First-principles data

Crystal & Symmetry & Theory & Unit cell volume (hexagonal axes) [Å³] & Number of formula units Z \\
\hline
rhombohedral MgPb$_3$SnS$_5$ & R3m & B3LYP & 769.7 & 3 \\